Simulation summary

Calculations on wurtzite mercury(II) telluride (space group P6<sub>3</sub>mc, #186) with WC (remark: doubtful: it includes the strain energy of another functional's geometry) yield a total-energy difference E − E_P63/mmc of -135.5 meV atom⁻¹.

Calculations on Ti3Al (space group I4/mmm) with MEAM (force field) yield a total-energy difference E − E_P63/mmc of 72.39 meV atom⁻¹.